compound & symmetry & case & functional & remark & result \\
\hline
GdGaO3 & Pnma & (121) surface & r²SCAN & - & E$_{vac}$ − E$_{VBM}$ 6.50 eV \\
SrGaBi2 & P4/mmm & - & r2SCAN+rVV10 & - & Bi–Bi nearest-neighbor distance 3.45 Å; Sr–Ga nearest-neighbor distance 3.45 Å \\
hexagonal UAl$_{3}$C$_{3}$ & P6$_{3}$/mmc, #194 & - & r²SCAN & - & perceptual lightness L* 66; a* -2; CIELAB b* (+ yellow, − blue) 5; CIELAB chroma C* 5 \\
tetragonal ordered Cd$_{0.5}$Zn$_{0.5}$S & I$\bar{4}$2d, #122 & - & r²SCAN & - & B/G 2.77; P-wave velocity V$_{P}$ 4.75 km s⁻¹; shear sound velocity 2.35 km s⁻¹; mean sound speed 2.63 km s⁻¹; Debye temperature 279 K; κ$_{min}$ 0.66 W m⁻¹ K⁻¹ \\
monoclinic SrSF$_{6}$ & C2/m, #12 & - & HSE06 & without LO-TO splitting & maximum zone-center phonon frequency (no LO-TO splitting) 594 cm⁻¹ \\
cubic MnCu$_{4}$Sn & F$\bar{4}$3m, #216 & - & r²SCAN & - & absolute local spin moment on Mn including SOC 4.23 μ_B \\
antiperovskite Mg$_{3}$BiN & - & - & r2SCAN+rVV10 & - & atomic volume 16.9 Å^3/atom \\
trigonal TlSrScCl$_{6}$ & P$\bar{3}$1c, #163 & - & r2SCAN+rVV10 & - & hull distance 49 meV atom⁻¹; cohesive energy 4.15 eV atom⁻¹; ρ$_{calc}$ 3.30 g/cm³; SOC-corrected formation energy -2.310 eV atom⁻¹ \\
monoclinic Li$_{4}$Ca$_{3}$Mn$_{2}$N$_{6}$ & C2/m, #12 & - & r²SCAN & - & avg. spin mag. moment per Mn (own + induced) 2 μ_B \\
cubic MgZrIrAl & F$\bar{4}$3m, #216 & - & LDA & - & wavenumber of the lowest-lying optical phonon at the Brillouin zone centre (negative if imaginary) 154.5 cm⁻¹; direction-averaged optical dielectric constant 19.33; mean long-wavelength refractive index 4.397; linear birefringence (e-ray index minus o-ray index) 0.000 \\
PbZn4Te2Se3 & Cm & - & HSE06 & - & theoretical energy band gap 2.04 eV \\
Ca2Rh3Zn & R-3m & - & SG4 & - & atomic volume 17.4 Å^3/atom \\